Simulation summary

Tl2Cu2MnTe4 in C2/m | r2SCAN+rVV10 | energy above hull: 10 meV/atom | cohesive energy: 3.22 eV/atom | states at Fermi level: 0.43 per eV per atom | unenhanced Sommerfeld coefficient: 9.09 mJ/(mol K²) | density: 7.76 g/cm³ | formation energy with spin-orbit coupling: -0.261 eV/atom
SrNbTeO6 in P-31c | r²SCAN | energy above hull: 132 meV/atom | cohesive energy: 5.33 eV/atom | states at Fermi level: 0.38 per eV per atom | unenhanced Sommerfeld coefficient: 8.01 mJ/(mol K²) | density: 5.03 g/cm³ | formation energy with spin-orbit coupling: -2.264 eV/atom
Ag2CuGaSe4 in I-4 | r²SCAN | energy above hull: 57 meV/atom | cohesive energy: 3.12 eV/atom | states at Fermi level: 0.84 per eV per atom | unenhanced Sommerfeld coefficient: 15.84 mJ/(mol K²) | density: 5.80 g/cm³
CuInGa in F-43m | r²SCAN | energy above hull: 37 meV/atom | cohesive energy: 3.10 eV/atom | states at Fermi level: 0.31 per eV per atom | unenhanced Sommerfeld coefficient: 2.19 mJ/(mol K²) | density: 7.46 g/cm³
NbCo3In2 in P4/mmm | r²SCAN | energy above hull: 116 meV/atom | cohesive energy: 4.21 eV/atom | states at Fermi level: 0.46 per eV per atom | unenhanced Sommerfeld coefficient: 6.48 mJ/(mol K²) | density: 9.13 g/cm³
La3Ag2Sn in Cmmm | r²SCAN | energy above hull: 72 meV/atom | cohesive energy: 3.93 eV/atom | states at Fermi level: 0.82 per eV per atom | unenhanced Sommerfeld coefficient: 11.64 mJ/(mol K²) | density: 7.18 g/cm³ | formation energy with spin-orbit coupling: -0.462 eV/atom
CuAu3Zn4 in R-3m | r²SCAN | energy above hull: 20 meV/atom | cohesive energy: 2.69 eV/atom | states at Fermi level: 0.24 per eV per atom | unenhanced Sommerfeld coefficient: 4.48 mJ/(mol K²) | density: 12.75 g/cm³ | formation energy with spin-orbit coupling: -0.192 eV/atom
NbWMoMn in F-43m | r²SCAN | energy above hull: 139 meV/atom | cohesive energy: 5.76 eV/atom | states at Fermi level: 0.31 per eV per atom | unenhanced Sommerfeld coefficient: 2.96 mJ/(mol K²) | density: 11.87 g/cm³ | formation energy with spin-orbit coupling: 0.064 eV/atom
LaCo3B in Imma | r²SCAN | energy above hull: 116 meV/atom | cohesive energy: 4.98 eV/atom | states at Fermi level: 0.61 per eV per atom | unenhanced Sommerfeld coefficient: 7.25 mJ/(mol K²) | density: 7.38 g/cm³
HfTaSe4 in P2/m | r2SCAN+rVV10 | energy above hull: 52 meV/atom | cohesive energy: 5.50 eV/atom | states at Fermi level: 0.34 per eV per atom | unenhanced Sommerfeld coefficient: 4.80 mJ/(mol K²) | density: 7.77 g/cm³ | formation energy with spin-orbit coupling: -1.188 eV/atom
CaPd3P2 in C2/m | r²SCAN | energy above hull: 31 meV/atom | cohesive energy: 4.36 eV/atom | states at Fermi level: 0.45 per eV per atom | unenhanced Sommerfeld coefficient: 6.36 mJ/(mol K²) | density: 7.02 g/cm³
MgHg4Te5 in P3m1 | r2SCAN+rVV10 | energy above hull: 11 meV/atom | cohesive energy: 2.05 eV/atom | states at Fermi level: 0.004 per eV per atom | unenhanced Sommerfeld coefficient: 0.09 mJ/(mol K²) | density: 7.05 g/cm³ | formation energy with spin-orbit coupling: -0.336 eV/atom
Cu6AuZn2 in C2/m | r²SCAN | energy above hull: 11 meV/atom | cohesive energy: 3.38 eV/atom | states at Fermi level: 0.27 per eV per atom | unenhanced Sommerfeld coefficient: 5.67 mJ/(mol K²) | density: 10.37 g/cm³ | formation energy with spin-orbit coupling: -0.083 eV/atom
Y2Pd4In3 in Cmce | r²SCAN | energy above hull: 59 meV/atom | cohesive energy: 4.31 eV/atom | states at Fermi level: 0.51 per eV per atom | unenhanced Sommerfeld coefficient: 10.71 mJ/(mol K²) | density: 8.60 g/cm³
Y9In3O2 in P-3m1 | r²SCAN | energy above hull: 35 meV/atom | cohesive energy: 4.77 eV/atom | states at Fermi level: 0.53 per eV per atom | unenhanced Sommerfeld coefficient: 17.5 mJ/(mol K²) | density: 5.81 g/cm³
Rb4U3Se10 in I4/mmm | r2SCAN+rVV10 | energy above hull: 46 meV/atom | cohesive energy: 4.22 eV/atom | states at Fermi level: 0.36 per eV per atom | unenhanced Sommerfeld coefficient: 14.4 mJ/(mol K²) | density: 5.37 g/cm³ | formation energy with spin-orbit coupling: -1.390 eV/atom
LaHfZrIr2 in I-4m2 | r²SCAN | energy above hull: 1 meV/atom | cohesive energy: 6.93 eV/atom | states at Fermi level: 0.75 per eV per atom | unenhanced Sommerfeld coefficient: 8.80 mJ/(mol K²) | density: 11.64 g/cm³ | formation energy with spin-orbit coupling: -0.882 eV/atom
ScZrCS in P-6m2 | r²SCAN | energy above hull: 44 meV/atom | cohesive energy: 6.60 eV/atom | states at Fermi level: 0.47 per eV per atom | unenhanced Sommerfeld coefficient: 4.44 mJ/(mol K²) | density: 4.86 g/cm³
Hf3AgN in Cmcm | r²SCAN | energy above hull: 13 meV/atom | cohesive energy: 6.20 eV/atom | states at Fermi level: 0.60 per eV per atom | unenhanced Sommerfeld coefficient: 7.10 mJ/(mol K²) | density: 12.9 g/cm³ | formation energy with spin-orbit coupling: -0.848 eV/atom
La2Pt6Si in P-3m1 | r²SCAN | energy above hull: 42 meV/atom | cohesive energy: 6.26 eV/atom | states at Fermi level: 0.36 per eV per atom | unenhanced Sommerfeld coefficient: 7.65 mJ/(mol K²) | density: 14.53 g/cm³ | formation energy with spin-orbit coupling: -1.034 eV/atom
Sc2Co3Zn in R-3m | r²SCAN | energy above hull: 9 meV/atom | cohesive energy: 4.25 eV/atom | states at Fermi level: 0.61 per eV per atom | unenhanced Sommerfeld coefficient: 8.58 mJ/(mol K²) | density: 6.34 g/cm³
SrN2 in C2/c | r²SCAN | energy above hull: 10 meV/atom | cohesive energy: 4.44 eV/atom | states at Fermi level: 0.15 per eV per atom | unenhanced Sommerfeld coefficient: 1.05 mJ/(mol K²) | density: 4.16 g/cm³
Nb2CuGa3 in P63/mmc | r²SCAN | energy above hull: 10 meV/atom | cohesive energy: 4.60 eV/atom | states at Fermi level: 0.21 per eV per atom | unenhanced Sommerfeld coefficient: 2.94 mJ/(mol K²) | density: 8.57 g/cm³
CaPd3Sb in Imma | r²SCAN | energy above hull: 84 meV/atom | cohesive energy: 4.03 eV/atom | states at Fermi level: 0.27 per eV per atom | unenhanced Sommerfeld coefficient: 3.20 mJ/(mol K²) | density: 8.07 g/cm³ | formation energy with spin-orbit coupling: -0.637 eV/atom